Simulation summary

We ran PBEsol on SrZrSbPO8 (Cm) and found that its conventional cell volume (24 atoms) is 359.3 Å³ and its volume per atom is 14.97 Å³.
We ran r²SCAN on Li2RhCu (Pmmm) and found that its conventional cell volume is 50.08 Å³ and its number of formula units Z is 1.
When Hf3Zr3N6SO2 (Cm) is calculated with MACE-MPA-0+D3(BJ) (machine-learned potential), the conventional cell volume (30 atoms) is 379.3 Å³ and the volume per atom is 12.64 Å³.
We ran r²SCAN on YAlO3 (R32) and found that its conventional cell volume (hexagonal axes) is 341.1 Å³, its number of formula units Z is 6 and its volume per atom is 11.37 Å³.
When Al6P5As (C2) is calculated with r²SCAN, the conventional cell volume (Z = 2) is 502.1 Å³.
When CuV16Si7O56 (R-3) is calculated with r²SCAN, the conventional cell volume (hexagonal axes) is 3252 Å³ and the number of atoms in the cell is 240.
When tellurium dioxide (P42/mbc) is calculated with r²SCAN+D3(BJ), the conventional cell volume is 384.6 Å³ and the number of atoms in the cell is 24.
We ran PET-OMAD-S (machine-learned potential) on silver arsenide (P63/mmc) and found that its conventional cell volume (8 atoms) is 145.4 Å³.
When ZrICl4 (C2) is calculated with optB86b-vdW, the conventional cell volume (Z = 4) is 785.3 Å³ and the volume per atom is 32.72 Å³.
We ran PBEsol on Hf2Fe2IrRhAl2 (P-4m2) and found that its conventional cell volume is 113.8 Å³ and its number of formula units Z is 1.
When Ta3Nb3Pt2 (R32) is calculated with MS2, the conventional cell volume (hexagonal axes, 24 atoms) is 409.6 Å³.
We ran r²SCAN on Pd7InSb2 (I4/mmm) and found that its conventional cell volume is 358.4 Å³ and its number of formula units Z is 2.
We ran HSEsol on lithium (Im-3m) and found that its conventional cell volume is 41.32 Å³ and its number of atoms in the cell is 2.
We ran r²SCAN on ZrCoAs (R3m) and found that its conventional cell volume (hexagonal axes, 45 atoms) is 708.3 Å³.
When RbO3Br (R3m) is calculated with WC, the conventional cell volume (hexagonal axes) is 269.2 Å³ and the number of atoms in the cell is 15.
We ran PBEsol on SiGe3 (P-4m2) and found that its conventional cell volume is 88.06 Å³ and its number of formula units Z is 1.